crystal; space group; method; result
Cs₅Bi₂; Ibam; r²SCAN; unit cell volume (Z = 4) 1582 Å³
In₂Ga₄NSb₅; P3m1; PBEsol; unit cell volume (12 atoms) 331.1 Å³